r²SCAN run on BeZnS₂ (Cm) finished: volume of the conventional unit cell (32 atoms) = 539.8 Å³
GGA-PBE run on LaYO₃ (lanthanum yttriate) (P3m1) finished: volume of the unit cell (5 atoms) = 76.10 Å³
MACE-MPA-0+D3(BJ) (machine-learned potential) run on Zr₂SrBaO₆ (P4/mmm) finished: volume of the unit cell = 148.5 Å³, number of formula units Z = 1
GGA-PBEsol run on MgIn2HfN4 (P2/m) finished: cell volume V (8 atoms) = 94.11 Å³, volume per atom = 11.76 Å³
r2SCAN+rVV10 run on Lu₃H₄Br₂ (P-3m1) finished: cell volume (Z = 1) = 141.3 Å³
r²SCAN run on PuHgRb₂O₆ (C2/m) finished: cell volume V = 345.6 Å³, number of atoms in the cell = 20
r²SCAN run on double perovskite strontium yttrium ruthenate finished: unit-cell volume = 273.6 Å³, number of formula units Z = 2, volume per atom = 13.68 Å³
GGA-PBEsol run on Ba2SeS (P4/mmm) finished: unit cell volume (4 atoms) = 134.5 Å³
GGA-PBEsol run on ordered SnPtS₃.₅Te₀.₅ (Cm) finished: cell volume = 547.7 Å³, number of atoms in the cell = 24
r²SCAN run on Ag₂BaS₂ (I4/mmm) finished: conventional cell volume = 227.1 Å³, number of formula units Z = 2, volume per atom = 22.71 Å³
GGA-PBE run on HfZrSiGeO8 (I-4) finished: unit cell volume (24 atoms) = 247.7 Å³
r²SCAN run on AlAg (Pmmn) finished: cell volume V (4 atoms) = 65.29 Å³, volume per atom = 16.32 Å³
r2SCAN+D4 run on CdXe2Br2 (P-3m1) finished: cell volume V = 198.6 Å³, number of formula units Z = 1, volume per atom = 39.73 Å³
GGA-PBE run on Sc2InGaSe6 (P-6m2) finished: conventional cell volume = 263.0 Å³, number of formula units Z = 1
PET-OMat-S (machine-learned potential) run on LaCrO3 (Pnma) (remark: not the ground state) finished: cell volume (Z = 4) = 245.8 Å³
r2SCAN+U run on LiCoC₂O₆ (R-3) finished: unit cell volume (hexagonal axes) = 255.6 Å³, number of formula units Z = 3